DFT results

Crystal; Space group; Functional; Absorption cross section per unit volume of a small sphere in water from 400 to 700 nm [μm²/μm³]; Absorption cross section per unit volume of a small sphere in water from 700 to 1350 nm [μm²/μm³]
tetragonal Ca2Cu3Ga4Si; P-4m2; r2SCAN; 17; 6.6
Au6ZnIn; Fmmm; r2SCAN; 28; 1.4
tetragonal Ta3VMn4; P4/mmm; r2SCAN; 8.9; 3.7
tetragonal Ba2CaMg3Sn4; P-4m2; r2SCAN; 14; 8.2
rhombohedral ZnMnN; R3m; r2SCAN; 14; 5.3
rhombohedral Ta2GaC; R-3m; r2SCAN; 14; 6.6
SrNiIrAl5; Imm2; r2SCAN; 22; 5.3
cubic cerium monoarsenide; Fm-3m; r2SCAN+rVV10; 11; 3.5
orthorhombic YAgAu; Cmcm; r2SCAN; 18; 6.2
NaCl-type praseodymium monobismuthide; -; r2SCAN+rVV10; 12; 5.5
Rh3Ir2Pt4; C2/m; r2SCAN; 7.6; 1.6
hexagonal RbAuTe; P6_3/mmc; r2SCAN+rVV10; 6.1; 4.9
rhombohedral LaRuIr2Ga4; R-3m; r2SCAN; 16; 5.3
orthorhombic Mg4NiGa3; Pmm2; r2SCAN; 11; 3.3
cubic HfNbRu2; Fm-3m; r2SCAN; 8.2; 5.8
orthorhombic YW3B4; Pmm2; r2SCAN; 11; 4.2